DFT results

crystal & symmetry & theory & result \\
\hline
trigonal Pd$_4$Te$_7$Se & P3m1, trigonal & HSE06 & volume of the unit cell 286.6 Å³; number of atoms in the cell 12 \\
monoclinic vanadium(IV) oxide & P2$_1$/c, monoclinic & r²SCAN & volume of the conventional unit cell (12 atoms) 110.0 Å³ \\
trigonal Mg$_6$Pd$_2$Cu & P-3m1, trigonal & r²SCAN & unit cell volume (Z = 1) 156.6 Å³ \\
monoclinic Cs3 Dy2 S6 U1 & C2/m & r²SCAN+rVV10 & conventional cell volume 700.6 Å³; number of atoms in the cell 24; volume per atom 29.19 Å³ \\
ZnLa5S8 & I-4 & PET-OMat-S (machine-learned potential) & conventional cell volume 663.3 Å³; number of formula units Z 2; volume per atom 23.69 Å³ \\
rhombohedral La$_2$Al$_2$Te & R-3m, rhombohedral & r²SCAN & volume of the unit cell (hexagonal axes, 15 atoms) 437.2 Å³ \\
CuCl & Fm-3m & PBE+D3(BJ) & volume of the unit cell 128.5 Å³; number of formula units Z 4 \\
hexagonal CaZnOSe & P6$_3$mc, hexagonal & r²SCAN & volume of the conventional unit cell (8 atoms) 149.6 Å³ \\
monoclinic YSeO$_3$F & P2$_1$/m, monoclinic & SevenNet-l3i5 (machine-learned potential) & conventional cell volume (12 atoms) 207.8 Å³; volume per atom 17.31 Å³ \\
RbMgVO4 & F-43m & r²SCAN & cell volume V (Z = 4) 577.1 Å³ \\
Ba3Pt2 & P4/mbm & r²SCAN & cell volume 328.2 Å³; number of formula units Z 2 \\
tetragonal Ag$_2$MgSnS$_4$ & P-4, tetragonal & r²SCAN & unit cell volume (Z = 1) 244.8 Å³ \\
trigonal Ca$_6$As$_3$Br$_2$Cl & P31m, trigonal & vdW-DF2 & unit cell volume 394.7 Å³; number of atoms in the cell 12 \\
trigonal W$_3$B$_{16}$ & P3m1, trigonal & PBE & cell volume V 152.8 Å³; number of formula units Z 1; volume per atom 8.040 Å³ \\
orthorhombic CrMoRu & Imma, orthorhombic & r²SCAN & cell volume (12 atoms) 165.3 Å³ \\
Li5PO5 & C2/m & LDA & cell volume (Z = 2) 171.5 Å³; volume per atom 7.797 Å³ \\